| Crystal | Space group | Functional | Result |
|---|---|---|---|
| CaCe2N3 | P6_3/mmc, No. 194 | r2SCAN | unit cell volume (Z = 2) 193.3 Å³; volume per atom 16.11 Å³ |
| MgLa2MoO6 | R-3, No. 148 | SevenNet-l3i5 (machine-learned potential) | unit cell volume (hexagonal axes) 390.6 Å³; number of formula units Z 3; volume per atom 13.02 Å³ |
| BSb (boron antimonide) | F-43m, No. 216 | HSE06 | volume of the unit cell 142.7 Å³; number of formula units Z 4 |
| RhAuZn2 | I4/mmm, No. 139 | r2SCAN | unit-cell volume (Z = 2) 114.2 Å³; volume per atom 14.28 Å³ |